compound  symmetry  functional  result
GdNaI4  P2/m  DFT (r2SCAN)  calculated density 4.50 g/cc; energy relative to the most stable decomposition products 13 meV per atom; cohesive energy of the solid 3.25 eV/atom
Li3Sn  Fm-3m  DFT (PBEsol)  calculated density 3.369 g/cc; ⟨d_NN⟩ 2.816 Å; unit-cell parameter a 6.504 Å; average Li-site bond length (8 nearest neighbors) 2.816 Å
CsAsO3  Pbcm  DFT (r2SCAN)  calculated density 4.41 g/cc; energy relative to the most stable decomposition products 30 meV per atom; cohesive energy of the solid 4.06 eV/atom
Ni2Ce7O16  Cmmm  r2SCAN+U  calculated density 6.94 g/cc; energy relative to the most stable decomposition products 111 meV per atom
SbP2O7  P2_1  DFT (r2SCAN)  calculated density 3.48 g/cc
ordered Ba0.2Sr0.8O  C2/m  r2SCAN+U  calculated density 5.24 g/cc; energy relative to the most stable decomposition products 17 meV per atom
TiYN2  P1  DFT (r2SCAN)  calculated density 5.55 g/cc; energy relative to the most stable decomposition products 69 meV per atom; cohesive energy of the solid 6.48 eV/atom; density of states at the Fermi level 0.21 per eV per atom
Os2Na3Sb5  R-3m  DFT (r2SCAN)  calculated density 6.96 g/cc; energy relative to the most stable decomposition products 234 meV per atom; cohesive energy of the solid 3.28 eV/atom; density of states at the Fermi level 0.27 per eV per atom
Na3ScCl6  P21/c  r2SCAN+rVV10  calculated density 2.39 g/cc; energy relative to the most stable decomposition products -4 meV per atom; cohesive energy of the solid 3.84 eV/atom
Rh2ZnO5  Pmn2_1  DFT (r2SCAN)  calculated density 6.83 g/cc; energy relative to the most stable decomposition products 29 meV per atom; cohesive energy of the solid 4.42 eV/atom; density of states at the Fermi level 0.29 per eV per atom
Ga2Cr2V3  C2/m  DFT (r2SCAN)  calculated density 6.91 g/cc
AuTa  P4/nmm  DFT (r2SCAN)  calculated density 17.89 g/cc; energy relative to the most stable decomposition products 57 meV per atom; cohesive energy of the solid 5.78 eV/atom; density of states at the Fermi level 0.74 per eV per atom